{"formula": "Ce3Al2I2", "sg": "C2/m", "case": "(001) surface, ending in I over I and Ce", "xc": "r2SCAN+rVV10", "perpendicular relaxation of the outermost iodine atoms away from the slab's central plane [Å]": -0.13}
{"formula": "PbZn3Se2Te2", "sg": "Cm, #8", "xc": "PET-OMAD-S (machine-learned potential)", "volume per atom [Å3/atom]": 28.5}
{"formula": "L21 Ni2MnIn", "xc": "r2SCAN", "pressure dependence ∂νi/∂P of the highest-frequency vibration [cm-1/GPa]": 3.2, "−∂ln ν/∂ln V for the topmost phonon mode": 1.95, "minimum Grüneisen coefficient of vibrational modes with wavenumbers of at least 50 cm-1": 1.77, "bulk modulus [GPa]": 139}
{"formula": "Ti4Ge3Si", "sg": "P21/m, #11", "case": "(001) surface plane, outermost layer Ge, subsurface Ti", "xc": "r2SCAN", "mean tensile surface stress (τ11 + τ22)/2 [N/m]": 2.5}
{"formula": "LiSrHfNbO6", "sg": "F-43m, #216", "xc": "WC", "volume per atom [Å3/atom]": 13.0}
{"formula": "V3Pd4", "sg": "Cmmm", "xc": "r2SCAN", "unit-cell edge length a [Å]": 4.803, "lattice parameter b [Å]": 8.317, "c-axis lattice parameter [Å]": 4.933}
{"formula": "Mn5Sb(PO4)6", "sg": "P1, #1", "xc": "r2SCAN+U", "occupation n_3p per P atom": 1.0, "band center ε_3p − E_VBM of occupied P states [eV]": -6.03, "occupation n_2p per O atom": 5.0, "band center ε_2p − E_VBM of occupied O states [eV]": -3.89}
{"formula": "MnFe3(PO4)4", "sg": "Pm, #6", "xc": "r2SCAN+U", "density of states effective mass for electrons [m₀]": 3.2, "effective conduction band density of states (300 K) [per cm³]": 1.4e+20, "splitting between the lowest CB and the next like-spin CB [eV]": 0.68, "hole eff. mass [m₀]": 1.7, "mdh* [m₀]": 2.5, "hole effective density of states (Nv) at 300 K [per cm³]": 9.7e+19}